ordered Cd<sub>0.5</sub>Zn<sub>0.5</sub>S (#122) by DFT (r2SCAN) => single-axis rms displacement u<sub>rms</sub> (Cd, 298 K) 0.120 Å, single-axis rms displacement u<sub>rms</sub> (Zn, 298 K) 0.110 Å, single-axis rms displacement u<sub>rms</sub> (S, 298 K) 0.101 Å
Cs4ThMo4O16 (P2/c) by DFT (r2SCAN) => Cs 5p orbital occupancy per atom 5.9, cesium 5p band centre (filled states only, valence band top at zero) -5.75 eV, Th 6d orbital occupancy per atom 1.3, thorium 6d band centre (filled states only, valence band top at zero) -3.16 eV, Th 5f orbital occupancy per atom 0.6, thorium 5f band centre (filled states only, valence band top at zero) -1.92 eV
Pd<sub>6</sub>In<sub>2</sub>As (#189) by DFT (r2SCAN) => stiffness matrix element C<sub>11</sub> 196 GPa, stiffness matrix element C<sub>12</sub> 135 GPa, stiffness matrix element C<sub>13</sub> 131 GPa, stiffness matrix element C<sub>33</sub> 138 GPa, stiffness matrix element C<sub>44</sub> 58.8 GPa
IrGe<sub>4</sub> (#152), Ru replacing Ir, 1/6 substitution by DFT (PBEsol) => density of states N(E) averaged over approximately E<sub>F</sub> ± 0.4 eV 0.274 states/eV per atom
Y<sub>3</sub>Ni<sub>2</sub> (#65) by DFT (r2SCAN) => unscreened Drude ħω_p 3.42 eV, lowest of the three principal unscreened plasma energies 2.71 eV, energy of the lowest-lying plasmon 12.26 eV, −ε′/ε″ (633 nm) 0.26, solar-weighted absorptance of an optically thick sample 41 %, visible light transmittance of a 10 nm film 27 %
K<sub>2</sub>PdCl<sub>3</sub>Br (#38) by r2SCAN+SOC => volume 30 A^3/atom
gadolinium scandate (100) [Pnma] with a scandium monogermanide (111) [Cmcm] overlayer, coincidence cell 2 by r2SCAN+rVV10 (remark: this method failed a lab check: work of separation) => work of separation W<sub>sep</sub> 1.38 J m-2
Ba<sub>2</sub>CrF<sub>6</sub> (#14) by r2SCAN+U => Ba 5p orbital occupancy per atom 5.9, barium 5p band centre (filled states only, valence band top at zero) -12.69 eV, Cr 3d orbital occupancy per atom 4.3, chromium 3d band centre (filled states only, valence band top at zero) -1.75 eV, F 2p orbital occupancy per atom 5.7, fluorine 2p band centre (filled states only, valence band top at zero) -5.40 eV
ScHf<sub>2</sub>Ti<sub>3</sub> (#189) by DFT (r2SCAN) => average Bader volume per Sc atom 12.6 Å3, average Bader volume per Hf atom 26.7 Å3, average Bader volume per Ti atom 17.9 Å3
strontium sulfide (100) [Fm-3m] with a trimolybdenum silicide (100) [Pm-3n] overlayer by r2SCAN+rVV10 => minimum atom–atom distance between film and substrate 2.48 Å, interface dipole (ID) 1.83 eV
Rb2NaInF6 (Fm-3m) by HSE06+BSE => exciton binding energy (lowest direct state) 2.356 eV, first bright exciton energy E<sub>X</sub> 5.774 eV, BSE refractive index at 589 nm 1.497
Ag<sub>2</sub>ZnGeTe<sub>4</sub> (#82), wavelength: 1150, thickness: 1500, diameter: 30, bias: 3, gap: HSE06, bands: hse06, hole mobility: 120 by a photodiode's simulation (drift-diffusion from r2SCAN and HSE06, with an input set by hand) (remark: with an input set by hand) => photodetector bandwidth 22.73 GHz, quantum efficiency at a wavelength of 1150 nm 98 %, bandwidth × quantum efficiency 22.28 GHz, photocurrent density at saturation 2937.7 A/cm²
Mn<sub>4</sub>O<sub>3</sub>F<sub>5</sub> (#44) by r2SCAN+U => stiffness matrix element C<sub>11</sub> 227 GPa, stiffness matrix element C<sub>12</sub> 79.1 GPa, stiffness matrix element C<sub>13</sub> 119 GPa, stiffness matrix element C<sub>22</sub> 166 GPa, stiffness matrix element C<sub>23</sub> 30.7 GPa, stiffness matrix element C<sub>33</sub> 336 GPa
TmAgP<sub>2</sub>Se<sub>6</sub> (#163) by r2SCAN+rVV10 => Bader partial charge averaged over Ag sites 0.36 e, Bader partial charge averaged over Tm sites 1.88 e, Bader partial charge averaged over P sites 0.43 e, Bader partial charge averaged over Se sites -0.52 e
thallium(0001)/tantalum nitride (110) (rock salt type) interface by r2SCAN+rVV10 => interlayer distance at the interface 2.42 Å
Ni<sub>2</sub>IrPdAl<sub>4</sub> (#166) by DFT (r2SCAN) => reflectance trough wavelength 490 nm, reflectance at the dip 33 %